- Ni2NbIn [Fm-3m, No. 225]: r²SCAN shear modulus 57.9 GPa, Young's modulus 157 GPa, Poisson ratio 0.36, density 9.33 g/cm³, hydrostatic bulk modulus 183 GPa, universal anisotropy index 1.3
- Zr5Pb3P [P63/mcm]: r²SCAN shear modulus 66.7 GPa, Young's modulus 166 GPa, Poisson ratio 0.25, density 9.32 g/cm³, hydrostatic bulk modulus 108 GPa, universal anisotropy index 0.05
- WCrB [Pnma, No. 62]: r²SCAN shear modulus 194 GPa, Young's modulus 488 GPa
- HfTiSi2O8 [I-4m2]: r²SCAN shear modulus 114 GPa, Young's modulus 294 GPa, Poisson ratio 0.29, density 5.54 g/cm³, hydrostatic bulk modulus 234 GPa, universal anisotropy index 0.63